Simulation summary

Within HSE06, Ta2O5 (C2/m) is found to have a conventional cell volume of 252.6 Å³ and a number of formula units Z of 2. Within PBE+D3(BJ), GaB$_2$P$_3$ (Cmc2$_1$, No. 36) is found to have a volume of the unit cell (24 atoms) of 342.9 Å³. InAlO$_3$ (indium aluminum oxide) (R-3c, No. 167) was studied in PBE, where its volume of the conventional unit cell (hexagonal axes, 30 atoms) equals 309.4 Å³ and its volume per atom equals 10.31 Å³. YPd5Al4 (P4/mmm) was studied in MACE-MPA-0 (machine-learned potential), where its conventional cell volume equals 157.4 Å³, its number of atoms in the cell equals 10 and its volume per atom equals 15.74 Å³. B11 TiAg (P4/nmm) was studied in EAM (force field), where its unit cell volume equals 70.80 Å³ and its number of formula units Z equals 2. Ta6S (P-1) was studied in HISS, where its unit cell volume equals 243.5 Å³ and its number of atoms in the cell equals 14. Within r2SCAN, CaBi$_2$ZrS$_6$ (calcium bismuth zirconium sulfide) (P2/c, No. 13) is found to have a unit cell volume of 550.2 Å³ and a number of formula units Z of 2. ZrTaC2 (P4/mmm) was studied in SevenNet-0 (machine-learned potential), where its cell volume equals 48.27 Å³ and its number of atoms in the cell equals 4. Al5AsSb4 (Cm) was studied in PET-MAD-S 1.6+D3(BJ) (machine-learned potential), where its volume of the unit cell (20 atoms) equals 553.5 Å³. MgScGaSe₄ (P222, No. 16) was studied in LDA, where its volume of the conventional unit cell (7 atoms) equals 180.6 Å³. the Co-Ag compound CoAg (P4/mmm, No. 123) was studied in PBEsol, where its volume of the conventional unit cell equals 27.44 Å³ and its number of atoms in the cell equals 2. Nb$_3$B$_2$ (niobium boride) (P4/mbm, No. 127) was studied in PBEsol, where its cell volume V equals 124.3 Å³ and its number of formula units Z equals 2.